Compound & Symmetry & Functional & Real part of the relative permittivity at 633 nm & Imaginary relative permittivity (2nk) at 633 nm \\
\hline
TiIrAl & P63/mmc & DFT-r2SCAN & -8.6 & 22 \\
Sc2Ir5SiB2 & P4/mbm, tetragonal & DFT-r2SCAN & 15 & 15 \\
Li-Er-Sn compound LiErSn & P63mc, hexagonal & DFT-r2SCAN & 2.4 & 26 \\
Mg-Cu-Ga compound MgCuGa2 & Cmcm, orthorhombic & DFT-r2SCAN & -4.9 & 33 \\
YCu2As2O4Se2 & C2/m, monoclinic & DFT-r2SCAN & 12 & 3.4 \\
Y-Mg-Rh-Sn compound YMg2Rh4Sn & R-3m, rhombohedral & DFT-r2SCAN & -0.67 & 16 \\
Ba-Pt-In compound BaPt4In6 & P-6m2, hexagonal & DFT-r2SCAN & -10 & 16 \\
vanadium rhodium germanide (VRhGe) & P4/nmm, tetragonal & DFT-r2SCAN & 2.8 & 35 \\
La-Ru compound LaRu & Pnma, orthorhombic & DFT-r2SCAN & 1.6 & 25 \\
calcium rhodium copper silicide (Ca2Rh2CuSi3) & Amm2, orthorhombic & DFT-r2SCAN & -2.4 & 17 \\
Ba-Au-Al compound Ba2AuAl7 & P4mm, tetragonal & DFT-r2SCAN & -0.45 & 26 \\
Zr-Ni-Al compound Zr6Ni7Al16 & Fm-3m, cubic & DFT-r2SCAN & 4.4 & 27 \\
Pd6Ge2As & P-62m, hexagonal & DFT-r2SCAN & -2.2 & 27 \\
IrB & P63/mmc & DFT-r2SCAN & 7.7 & 14 \\
Ba-Mg-Zn compound Ba3Mg2Zn4 & C2/m, monoclinic & DFT-r2SCAN & -6.2 & 7.9 \\
HfPt7Ge2 & I4/mmm & DFT-r2SCAN & 16 & 30 \\
Ni5Si2P3 & Pbca, orthorhombic & DFT-r2SCAN & 0.20 & 22 \\
ruthenium aluminum phosphide (Ru2AlP) & Cmcm, orthorhombic & DFT-r2SCAN & 4.8 & 18 \\
Nb12PtAu3 & Pmmm & DFT-r2SCAN & -6.4 & 32 \\
Y3MgRhIr2Zn2 & Amm2, orthorhombic & DFT-r2SCAN & -2.0 & 20 \\
Mg-Pd-Au compound Mg2Pd3Au3 & Pmmm, orthorhombic & DFT-r2SCAN & -10 & 21 \\
magnesium iridium indium boride (Mg2Ir4In2B) & I4/mmm, tetragonal & DFT-r2SCAN & 1.3 & 16 \\
Sc5InGe2 & I4/mcm & DFT-r2SCAN & -0.15 & 12 \\
Ca-Sn compound CaSn5 & Cmmm, orthorhombic & DFT-r2SCAN & -21 & 20 \\
scandium tin telluride (ScSnTe3) & P21/m, monoclinic & r2SCAN+rVV10 & 13 & 9.5 \\
Sr-Rh-Sn compound Sr2Rh2Sn3 & C2/m, monoclinic & DFT-r2SCAN & 2.5 & 14 \\
yttrium sulfide (Y3S4) & I4/mmm, tetragonal & DFT-r2SCAN & 3.7 & 0.87 \\
Ni-Ru-Zn-Sn compound NiRuZnSn & F-43m, cubic & DFT-r2SCAN & -4.0 & 14 \\
Sc-Au-Ga compound Sc3Au2Ga & P4/mmm, tetragonal & DFT-r2SCAN & -2.8 & 15 \\
Rh-Ga compound Rh2Ga5 & C2/c, monoclinic & DFT-r2SCAN & 2.7 & 26 \\
yttrium rhodium silicide (YRhSi3) & I4mm, tetragonal & DFT-r2SCAN & -0.28 & 24 \\
europium silver arsenide (EuAgAs) & P63/mmc, hexagonal & DFT-r2SCAN & 16 & 6.3 \\